r²SCAN gives Y2Ni2Te (P-6m2) a mean Bader charge on yttrium atoms of 1.72 e, a mean Bader charge on nickel atoms of -1.02 e and a mean Bader charge on tellurium atoms of -1.39 e. r²SCAN gives Ti3SnH (Pm-3m) a mean Bader charge on titanium atoms of 0.87 e, a mean Bader charge on tin atoms of -1.74 e and a mean Bader charge on hydrogen atoms of -0.86 e.